DFT results

Q: What does hybrid DFT (HSE06) give for Al2In3PSb4 [#5] (+3% (001) biaxial strain)?
A: The largest Sb–ligand distance in the first coordination shell is 2.879 angstrom and the strain perpendicular to the (001) plane is -2.319 %.

Q: What does DFT (r2SCAN) give for Ga4InN2P2Sb [#8] (under an applied pressure of 5 GPa)?
A: The largest Sb–ligand distance in the first coordination shell is 2.570 angstrom and the dilatation ΔV/V is -4.685 %.